Computed values

With HSE06 with spin–orbit coupling, we obtain for Nb2PdS6 (C2/m) an intrinsic Seebeck coefficient at room temperature of -23 μV/K, an intrinsic Seebeck coefficient at 600 K of -3 μV/K and an intrinsic Seebeck coefficient at 900 K of 1 μV/K.
Calculations on CuAuTeSe3 (P21/m) with HSE06 with spin–orbit coupling yield an intrinsic Seebeck coefficient along the direction of highest electrical conductivity at room temperature of -658 μV/K, an intrinsic Seebeck coefficient along the direction of highest electrical conductivity at 600 K of -360 μV/K, an intrinsic Seebeck coefficient along the direction of highest electrical conductivity at 900 K of -270 μV/K, an undoped Seebeck coefficient along the second-best conducting direction at room temperature of 250 μV/K, an undoped Seebeck coefficient along the second-best conducting direction at 600 K of 102 μV/K and an undoped Seebeck coefficient along the second-best conducting direction at 900 K of 62 μV/K.
Calculations on Ba3Sr2Si2N6 (C2/c) with r2SCAN with spin–orbit coupling yield an intrinsic Seebeck coefficient along the direction of highest electrical conductivity at 900 K of -555 μV/K, an undoped Seebeck coefficient along the second-best conducting direction at 900 K of -730 μV/K and an intrinsic Seebeck coefficient along the least conductive principal axis at 900 K of -697 μV/K.
Calculations on DyCuSn (P63/mmc) with hybrid DFT (HSE06) yield an intrinsic Seebeck coefficient at room temperature of -3 μV/K, an intrinsic Seebeck coefficient at 600 K of -7 μV/K and an intrinsic Seebeck coefficient at 900 K of -10 μV/K.
With r2SCAN with spin–orbit coupling, we obtain for PrAsS (Pnma) (remark: The undoped crystal's own electrons and holes change the coefficient by 10 μV/K or more up to 10¹⁸ per cm³ at 300 K, up to 10¹⁹ at 600 K and up to 10²⁰ at 900 K, and the second set's often at heavier doping and lower temperature too. Those values, of which some even have their sign reversed, hang on the gap, and on giving electrons and holes the same relaxation time. r2SCAN usually makes a gap too narrow. In the DFT code and without spin-orbit coupling, HSE06 gives these bands a gap of 0.05 eV) an intrinsic Seebeck coefficient at room temperature of -48 μV/K, an intrinsic Seebeck coefficient at 600 K of -56 μV/K and an intrinsic Seebeck coefficient at 900 K of -66 μV/K.
Calculations on ordered Hg0.5Zn0.5Te (Pmn21) with r2SCAN with spin–orbit coupling (remark: The undoped crystal's own electrons and holes change the coefficient by 10 μV/K or more up to 10¹⁸ per cm³ at 600 K and up to 10¹⁹ at 900 K, and the second set's often at heavier doping and lower temperature too. Those values, of which some even have their sign reversed, hang on the gap, and on giving electrons and holes the same relaxation time. r2SCAN usually makes a gap too narrow. HSE06 gives these bands a gap of 0.72 eV) yield an a-axis Seebeck coefficient αa (undoped, T = 300 K) of -208 μV/K, an a-axis Seebeck coefficient αa (undoped, T = 600 K) of -158 μV/K, an a-axis Seebeck coefficient αa (undoped, T = 900 K) of -122 μV/K, a Seebeck tensor component Sbb at room temperature without doping of -482 μV/K, a Seebeck tensor component Sbb at 600 K without doping of -270 μV/K and a Seebeck tensor component Sbb at 900 K without doping of -199 μV/K.
With HSE06 with spin–orbit coupling, we obtain for AgInTeSe (I212121) an intrinsic Seebeck coefficient at 600 K of -497 μV/K and an intrinsic Seebeck coefficient at 900 K of -330 μV/K.
With HSE06 with spin–orbit coupling, we obtain for ordered ZnSnSb1.5P0.5 (C2) an intrinsic Seebeck coefficient along the least conductive principal axis at room temperature of -708 μV/K, an intrinsic Seebeck coefficient along the least conductive principal axis at 600 K of -351 μV/K and an intrinsic Seebeck coefficient along the least conductive principal axis at 900 K of -230 μV/K.
With HSE06 with spin–orbit coupling, we obtain for ThReB4 (Cmmm) a Seebeck tensor component Scc at room temperature without doping of -5 μV/K, a Seebeck tensor component Scc at 600 K without doping of -10 μV/K and a Seebeck tensor component Scc at 900 K without doping of -15 μV/K.
With HSE06 with spin–orbit coupling, we obtain for Ag3PTe4 (Pmn21) an a-axis Seebeck coefficient αa (undoped, T = 600 K) of 96 μV/K, an a-axis Seebeck coefficient αa (undoped, T = 900 K) of 66 μV/K, a Seebeck tensor component Sbb at room temperature without doping of -510 μV/K, a Seebeck tensor component Sbb at 600 K without doping of -61 μV/K and a Seebeck tensor component Sbb at 900 K without doping of 66 μV/K.
Calculations on SrCaZnBi2 (Cmc21) with HSE06 with spin–orbit coupling yield an intrinsic Seebeck coefficient at room temperature of -13 μV/K, an intrinsic Seebeck coefficient at 600 K of -20 μV/K and an intrinsic Seebeck coefficient at 900 K of -23 μV/K.
With r2SCAN with spin–orbit coupling, we obtain for CuGe2P3 (Cc) (remark: The undoped crystal's own electrons and holes change the coefficient by 10 μV/K or more up to 10¹⁸ per cm³ at 300 K, up to 10¹⁹ at 600 K and up to 10²⁰ at 900 K, and the second set's often at heavier doping and lower temperature too. Those values, of which some even have their sign reversed, hang on the gap, and on giving electrons and holes the same relaxation time. r2SCAN usually makes a gap too narrow. HSE06 gives these bands a gap of 0.64 eV) an intrinsic Seebeck coefficient along the direction of highest electrical conductivity at room temperature of 161 μV/K, an intrinsic Seebeck coefficient along the direction of highest electrical conductivity at 600 K of 77 μV/K, an intrinsic Seebeck coefficient along the direction of highest electrical conductivity at 900 K of 34 μV/K, an undoped Seebeck coefficient along the second-best conducting direction at room temperature of -284 μV/K, an undoped Seebeck coefficient along the second-best conducting direction at 600 K of -117 μV/K and an undoped Seebeck coefficient along the second-best conducting direction at 900 K of -64 μV/K.
With r2SCAN with spin–orbit coupling, we obtain for BaIn2As2 (P2/m) (remark: The undoped crystal's own electrons and holes change the coefficient by 10 μV/K or more up to 10¹⁸ per cm³ at 600 K and up to 10¹⁹ at 900 K, and the second set's often at heavier doping and lower temperature too. Those values hang on the gap, and on giving electrons and holes the same relaxation time. r2SCAN usually makes a gap too narrow. HSE06 gives these bands a gap of 0.67 eV) an intrinsic Seebeck coefficient along the least conductive principal axis at room temperature of -508 μV/K, an intrinsic Seebeck coefficient along the least conductive principal axis at 600 K of -274 μV/K and an intrinsic Seebeck coefficient along the least conductive principal axis at 900 K of -206 μV/K.
With r2SCAN with spin–orbit coupling, we obtain for Ir2S3 (iridium sesquisulfide) (Pbcn) (remark: The undoped crystal's own electrons and holes change the coefficient by 10 μV/K or more up to 10¹⁸ per cm³ at 900 K, and the second set's often at heavier doping and lower temperature too. Those values hang on the gap, and on giving electrons and holes the same relaxation time. r2SCAN usually makes a gap too narrow) an a-axis Seebeck coefficient αa (undoped, T = 600 K) of 87 μV/K, an a-axis Seebeck coefficient αa (undoped, T = 900 K) of 95 μV/K, a Seebeck tensor component Scc at 600 K without doping of 199 μV/K and a Seebeck tensor component Scc at 900 K without doping of 162 μV/K.
With HSE06 with spin–orbit coupling, we obtain for In2Ga3As3S3 (Pmm2) an intrinsic Seebeck coefficient at 900 K of -521 μV/K.
Calculations on Ba2BiInO6 (Fm-3m) with r2SCAN with spin–orbit coupling (remark: The undoped crystal's own electrons and holes change the coefficient by 10 μV/K or more up to 10¹⁹ per cm³ at 300 K, up to 10²⁰ at 600 K and up to 10²¹ at 900 K, and the second set's often at heavier doping and lower temperature too. Those values, of which some even have their sign reversed, hang on the gap, and on giving electrons and holes the same relaxation time. r2SCAN usually makes a gap too narrow. HSE06 gives these bands a gap of 0.89 eV) yield an intrinsic Seebeck coefficient at room temperature of -129 μV/K, an intrinsic Seebeck coefficient at 600 K of -82 μV/K and an intrinsic Seebeck coefficient at 900 K of -73 μV/K.
With HSE06 with spin–orbit coupling, we obtain for Ag2MgSnSe4 (I-42m) an a-axis Seebeck coefficient αa (undoped, T = 600 K) of -550 μV/K, an a-axis Seebeck coefficient αa (undoped, T = 900 K) of -355 μV/K, a Seebeck tensor component Scc at 600 K without doping of -579 μV/K and a Seebeck tensor component Scc at 900 K without doping of -402 μV/K.
With HSE06 with spin–orbit coupling, we obtain for Cu2CdSnTe3S (Cm) an intrinsic Seebeck coefficient along the least conductive principal axis at room temperature of -683 μV/K, an intrinsic Seebeck coefficient along the least conductive principal axis at 600 K of -366 μV/K and an intrinsic Seebeck coefficient along the least conductive principal axis at 900 K of -242 μV/K.
With r2SCAN with spin–orbit coupling, we obtain for ordered In2Se0.5S2.5 (Pmmn) (remark: The undoped crystal's own electrons and holes change the coefficient by 10 μV/K or more up to 10¹⁹ per cm³ at 900 K, and the second set's often at heavier doping and lower temperature too. Those values hang on the gap, and on giving electrons and holes the same relaxation time. r2SCAN usually makes a gap too narrow. HSE06 gives these bands a gap of 1.27 eV) an a-axis Seebeck coefficient αa (undoped, T = 600 K) of -679 μV/K, an a-axis Seebeck coefficient αa (undoped, T = 900 K) of -466 μV/K, a Seebeck tensor component Sbb at 600 K without doping of -392 μV/K, a Seebeck tensor component Sbb at 900 K without doping of -298 μV/K, a Seebeck tensor component Scc at 600 K without doping of -587 μV/K and a Seebeck tensor component Scc at 900 K without doping of -377 μV/K.
With r2SCAN with spin–orbit coupling, we obtain for TeSe2 (P-3m1) (remark: The undoped crystal's own electrons and holes change the coefficient by 10 μV/K or more up to 10¹⁹ per cm³ at 300 K, up to 10²⁰ at 600 K and up to 10²⁰ at 900 K, and the second set's often at heavier doping and lower temperature too. Those values hang on the gap, and on giving electrons and holes the same relaxation time. r2SCAN usually makes a gap too narrow. HSE06 gives these bands a gap of 0.15 eV) an a-axis Seebeck coefficient αa (undoped, T = 300 K) of -1 μV/K, an a-axis Seebeck coefficient αa (undoped, T = 600 K) of 10 μV/K, an a-axis Seebeck coefficient αa (undoped, T = 900 K) of 6 μV/K, a Seebeck tensor component Scc at room temperature without doping of 25 μV/K, a Seebeck tensor component Scc at 600 K without doping of 79 μV/K and a Seebeck tensor component Scc at 900 K without doping of 98 μV/K.
Calculations on Sr2ZnHfS5 (Cmc21) with r2SCAN with spin–orbit coupling yield an a-axis Seebeck coefficient αa (undoped, T = 900 K) of -592 μV/K and a Seebeck tensor component Sbb at 900 K without doping of 636 μV/K.
Calculations on SrZnBi2 (I4/mmm) with HSE06 with spin–orbit coupling yield an a-axis Seebeck coefficient αa (undoped, T = 300 K) of -6 μV/K, an a-axis Seebeck coefficient αa (undoped, T = 600 K) of -33 μV/K, an a-axis Seebeck coefficient αa (undoped, T = 900 K) of -45 μV/K, a Seebeck tensor component Scc at room temperature without doping of -13 μV/K, a Seebeck tensor component Scc at 600 K without doping of -8 μV/K and a Seebeck tensor component Scc at 900 K without doping of 4 μV/K.
With r2SCAN with spin–orbit coupling, we obtain for Sb2Se3 (antimony triselenide) (C2/m) (remark: The undoped crystal's own electrons and holes change the coefficient by 10 μV/K or more up to 10¹⁸ per cm³ at 600 K and up to 10¹⁹ at 900 K, and the second set's often at heavier doping and lower temperature too. Those values, of which some even have their sign reversed, hang on the gap, and on giving electrons and holes the same relaxation time. r2SCAN usually makes a gap too narrow. HSE06 gives these bands a gap of 0.75 eV) an intrinsic Seebeck coefficient along the direction of highest electrical conductivity at room temperature of -336 μV/K, an intrinsic Seebeck coefficient along the direction of highest electrical conductivity at 600 K of -378 μV/K, an intrinsic Seebeck coefficient along the direction of highest electrical conductivity at 900 K of -332 μV/K, an undoped Seebeck coefficient along the second-best conducting direction at room temperature of -627 μV/K and an undoped Seebeck coefficient along the second-best conducting direction at 600 K of -257 μV/K.
With r2SCAN with spin–orbit coupling, we obtain for ordered Mg0.5Cd0.5SnAs2 (I-4) (remark: The undoped crystal's own electrons and holes change the coefficient by 10 μV/K or more up to 10¹⁸ per cm³ at 600 K and up to 10¹⁹ at 900 K, and the second set's often at heavier doping and lower temperature too. Those values, of which some even have their sign reversed, hang on the gap, and on giving electrons and holes the same relaxation time. r2SCAN usually makes a gap too narrow. HSE06 gives these bands a gap of 0.80 eV) an a-axis Seebeck coefficient αa (undoped, T = 300 K) of -672 μV/K, an a-axis Seebeck coefficient αa (undoped, T = 600 K) of -323 μV/K, an a-axis Seebeck coefficient αa (undoped, T = 900 K) of -206 μV/K, a Seebeck tensor component Scc at room temperature without doping of -630 μV/K, a Seebeck tensor component Scc at 600 K without doping of -312 μV/K and a Seebeck tensor component Scc at 900 K without doping of -195 μV/K.
With HSE06 with spin–orbit coupling, we obtain for Ge2Sb2Se5 (P-3m1) an intrinsic Seebeck coefficient at room temperature of -24 μV/K and an intrinsic Seebeck coefficient at 600 K of 36 μV/K.
Calculations on YCuSnSe2S (Cmcm) with r2SCAN with spin–orbit coupling yield an a-axis Seebeck coefficient αa (undoped, T = 900 K) of -336 μV/K, a Seebeck tensor component Sbb at 900 K without doping of -256 μV/K and a Seebeck tensor component Scc at 900 K without doping of -418 μV/K.
With r2SCAN with spin–orbit coupling, we obtain for beta-potassium ditelluride (P63/mmc) (remark: The undoped crystal's own electrons and holes change the coefficient by 10 μV/K or more up to 10¹⁹ per cm³ at 900 K, and the second set's often at heavier doping and lower temperature too. Those values hang on the gap, and on giving electrons and holes the same relaxation time. r2SCAN usually makes a gap too narrow. HSE06 gives these bands a gap of 1.19 eV) an intrinsic Seebeck coefficient at 600 K of -220 μV/K.
Calculations on tetragonal tungsten disilicide with HSE06 with spin–orbit coupling yield an a-axis Seebeck coefficient αa (undoped, T = 300 K) of 4 μV/K, an a-axis Seebeck coefficient αa (undoped, T = 600 K) of 9 μV/K, an a-axis Seebeck coefficient αa (undoped, T = 900 K) of 14 μV/K, a Seebeck tensor component Scc at room temperature without doping of -8 μV/K, a Seebeck tensor component Scc at 600 K without doping of -15 μV/K and a Seebeck tensor component Scc at 900 K without doping of -23 μV/K.
Calculations on ordered CdSn0.5Si0.5As2 (I-42m) with r2SCAN with spin–orbit coupling (remark: The undoped crystal's own electrons and holes change the coefficient by 10 μV/K or more up to 10¹⁹ per cm³ at 300 K, up to 10²⁰ at 600 K and up to 10²⁰ at 900 K, and the second set's often at heavier doping and lower temperature too. Those values, of which some even have their sign reversed, hang on the gap, and on giving electrons and holes the same relaxation time. r2SCAN usually makes a gap too narrow) yield an intrinsic Seebeck coefficient at room temperature of -55 μV/K, an intrinsic Seebeck coefficient at 600 K of -45 μV/K and an intrinsic Seebeck coefficient at 900 K of -40 μV/K.
With r2SCAN with spin–orbit coupling, we obtain for suredaite (PbSnS3) (remark: The undoped crystal's own electrons and holes change the coefficient by 10 μV/K or more up to 10¹⁸ per cm³ at 900 K, and the second set's often at heavier doping and lower temperature too. Those values hang on the gap, and on giving electrons and holes the same relaxation time. r2SCAN usually makes a gap too narrow. HSE06 gives these bands a gap of 1.56 eV) an a-axis Seebeck coefficient αa (undoped, T = 600 K) of 781 μV/K, an a-axis Seebeck coefficient αa (undoped, T = 900 K) of 442 μV/K, a Seebeck tensor component Sbb at 600 K without doping of -268 μV/K, a Seebeck tensor component Sbb at 900 K without doping of -170 μV/K, a Seebeck tensor component Scc at 600 K without doping of -798 μV/K and a Seebeck tensor component Scc at 900 K without doping of -568 μV/K.
Calculations on LaP5 (lanthanum pentaphosphide) (P21/m) with HSE06 with spin–orbit coupling yield an intrinsic Seebeck coefficient along the direction of highest electrical conductivity at room temperature of -77 μV/K, an intrinsic Seebeck coefficient along the direction of highest electrical conductivity at 600 K of -106 μV/K, an intrinsic Seebeck coefficient along the direction of highest electrical conductivity at 900 K of -97 μV/K, an undoped Seebeck coefficient along the second-best conducting direction at room temperature of 478 μV/K, an undoped Seebeck coefficient along the second-best conducting direction at 600 K of 203 μV/K and an undoped Seebeck coefficient along the second-best conducting direction at 900 K of 112 μV/K.
Calculations on Hf2RuPdSb2 (I-42d) with HSE06 with spin–orbit coupling yield an intrinsic Seebeck coefficient at 600 K of 179 μV/K and an intrinsic Seebeck coefficient at 900 K of 131 μV/K.